EAM (force field) gives Al5W (space group R32, no. 155) (-1% biaxial strain parallel to (10-10)) an elastic strain energy of 1.373 meV atom⁻¹ and a mean in-plane stress (negative in compression) of -1.278 GPa. DFT-PBEsol gives Na2KPOS3 (space group Cm, no. 8) (+1.5% biaxial strain parallel to (001)) an elastic strain energy of 1.007 meV atom⁻¹ and a mean in-plane stress (negative in compression) of 0.477 GPa. SevenNet-l3i5 (machine-learned potential) gives CuKO (space group I4/mmm, no. 139) (+3% equibiaxial strain in (001), other strain components zero) an elastic strain energy of 8.566 meV atom⁻¹ and a mean in-plane stress (negative in compression) of 2.052 GPa. r²SCAN+D3(BJ) predicts that C4H6AuF6N2P (space group Pa-3, no. 205) (under uniaxial strain of +2% in the [110] direction) (remark: doubtful: the cells may differ in a second way, such as a distortion that only some of them made, so their differences needn't come from the stated change) has an elastic strain energy of -0.478 meV atom⁻¹. r²SCAN+D3(BJ) gives alpha-Bi2SeO5 (space group Aem2, no. 39) (+1.6% equibiaxial strain in (100), other strain components zero) an elastic strain energy of 3.206 meV atom⁻¹ and a mean in-plane stress (negative in compression) of 1.925 GPa. PET-MAD-S 1.6 (machine-learned potential) gives Ga3AlP2As2 (space group R3m) (+3% biaxial strain in the (11-20) plane) an elastic strain energy of 18.34 meV atom⁻¹ and a mean in-plane stress (negative in compression) of 4.367 GPa. EAM (force field) predicts that NiCuAg8 (space group Cmmm, no. 65) (+1.5% biaxial strain parallel to (001)) has an elastic strain energy of 1.938 meV atom⁻¹ and a mean in-plane stress (negative in compression) of 1.220 GPa. DFT-PBEsol predicts that GaMn2Ta (space group P4/mmm, no. 123) (+3.6% equibiaxial strain in (001), other strain components zero) has an elastic strain energy of 45.54 meV atom⁻¹ and a mean in-plane stress (negative in compression) of 14.48 GPa. DFT-r2SCAN predicts that OsNaCsO4 (space group I-4, no. 82) (-1% biaxial strain parallel to (100)) has an elastic strain energy of 0.468 meV atom⁻¹ and a mean in-plane stress (negative in compression) of -0.323 GPa. DFT (LDA) predicts that rock-salt lead monoselenide (space group Fm-3m, no. 225) (under uniaxial strain of -3.6% in the [111] direction) has an elastic strain energy of 5.499 meV atom⁻¹ and a uniaxial stress (tension positive) of -1.674 GPa. PET-OMAD-S (machine-learned potential) predicts that Cu4ZnHgSn2Se6Te2 (space group Cm) (+3% uniaxial strain along [010], other dimensions held) has an elastic strain energy of 5.971 meV atom⁻¹ and a uniaxial stress (tension positive) of 2.541 GPa. DFT-HSE06 predicts that GeSi9C2 (space group Pmm2) (+2.4% uniaxial strain along [100], other dimensions held) has an elastic strain energy of 6.833 meV atom⁻¹ and a uniaxial stress (tension positive) of 5.389 GPa.